{"formula": "CoGa4LaNi2", "sg": "R-3m", "xc": "r2SCAN", "nearest neighbours (Co–Ga) [Å]": 2.45, "nearest neighbours (Ni–Ga) [Å]": 2.45, "nearest neighbours (La–Ga) [Å]": 3.11}
{"formula": "Bi8PdRh2Zn", "sg": "I4/mmm", "xc": "rev-vdW-DF2", "density of states within about 0.4 eV of the Fermi level [states/eV per atom]": 0.368}
{"formula": "YZrP", "sg": "I4/mmm", "xc": "r2SCAN", "unscreened plasma energy of free electrons [eV]": 3.72, "least unscreened plasma energy over polarisations [eV]": 2.46, "lowest plasmon [eV]": 16.66, "sunlight absorbed by an opaque piece [%]": 46, "daylight through a 10 nm film [%]": 32, "width of hyperbolic range [eV]": 0.00}
{"formula": "Ba2Fe3LaO9", "sg": "P4/mmm", "xc": "r2SCAN", "volume [Å³ per atom]": 12.2}
{"formula": "Rh2Se", "sg": "Cmcm", "xc": "r2SCAN+rVV10", "remark": "metallic, and in good metals electrons carry most of the heat", "bulk over shear modulus": 1.68, "longitudinal sound speed [km/s]": 3.70, "transverse sound speed [km/s]": 2.13, "mean sound speed [km/s]": 2.36, "Debye temperature [K]": 268, "minimum lattice thermal conductivity [W/(m K)]": 0.64}
{"formula": "CrN3Sr2", "sg": "Cmcm", "xc": "r2SCAN", "remark": "metallic, and in good metals electrons carry most of the heat", "bulk over shear modulus": 2.13, "longitudinal sound speed [km/s]": 5.90, "transverse sound speed [km/s]": 3.17, "mean sound speed [km/s]": 3.54, "Debye temperature [K]": 416, "minimum lattice thermal conductivity [W/(m K)]": 1.1}
{"formula": "film of F-43m GaP(110) on Fm-3m PbSe(110)", "xc": "r2SCAN+rVV10", "work of separation [J/m²]": 0.451, "shortest distance across [Å]": 2.48, "interface dipole [eV]": 0.842}
{"formula": "CaSnN2", "sg": "I-42d", "xc": "PBEsol", "remark": "doubtful", "mean electronic relative permittivity": 6.385, "long-wavelength refractive index (mean over directions)": 2.527}
{"formula": "HgS2Te2Zn3", "sg": "Cm", "xc": "PET-OMAD-S (machine-learned potential)", "bulk modulus [GPa]": 56}
{"formula": "Ia-3 Pr2O3(100) on I-4 Cu2ZnSnS4(100)", "xc": "r2SCAN+rVV10 with HSE06 band edges", "remark": "4f levels left out", "valence offset (film less substrate) [eV]": -1.32, "conduction offset (film less substrate) [eV]": 2.39}
{"formula": "Mo2O9Zn3", "sg": "P2_1/m", "case": "H_i", "xc": "HSE06", "transition level above valence band (+1/0) [eV]": 3.31, "transition level below conduction band (+1/0) [eV]": 1.19, "transition level above valence band (0/-1) [eV]": 4.05, "transition level below conduction band (0/-1) [eV]": 0.44}
{"formula": "SeTeZn2", "sg": "I-42d", "case": "N_Te, Δμ at the growth limit of lowest defect ΔH_f", "xc": "r2SCAN+rVV10 with HSE06 band edges", "formation energy with Fermi level in mid gap [eV]": 1.66}
{"formula": "RbAgCeF6", "sg": "P312", "xc": "r2SCAN shifted to the HSE06 gap", "refractive index at 589 nm (across c)": 1.56, "refractive index at 589 nm (along c)": 1.47}
{"formula": "Br3Cl4CsW3", "sg": "P-31c", "case": "temp. 300 K", "xc": "r2SCAN+U+rVV10", "frequency below which heat is carried (50%) [cm-1]": 14, "frequency below which heat is carried (90%) [cm-1]": 33}
{"formula": "GaV11", "sg": "Immm", "xc": "r2SCAN", "mean Bader basin volume (V) [Å³]": 13.2, "mean Bader basin volume (Ga) [Å³]": 17.9}
{"formula": "Co2Fe8Ga", "sg": "C2/m", "case": "(51-1) face", "xc": "r2SCAN", "work function [eV]": 4.82}